DFT results

We ran DFT-r2SCAN on CoRh2Pt5 in Fmmm and found that its shear modulus G is 101 GPa, its Young's modulus E is 266 GPa, its ν is 0.32, its D_calc is 17.6 g/cc, its inverse volume compressibility is 240 GPa and its universal elastic anisotropy index is 0.51.
When C2H3P in Cmc21 is calculated with rVV10, the lowest zone-centre optic mode frequency (negative when imaginary) is 70.36 1/cm.
We ran DFT-r2SCAN on Mg6In5Sn in Immm and found that its absorption cross section per particle volume (C_abs/V) for a small sphere immersed in water, 400 to 700 nm is 6.4 μm²/μm³ and its absorption cross section per particle volume (C_abs/V) for a small sphere immersed in water, 700 to 1350 nm is 2.9 μm²/μm³.
We ran DFT-r2SCAN on PtAuSn2 in Pmmn and found that its average volume per atom is 22 A^3/atom.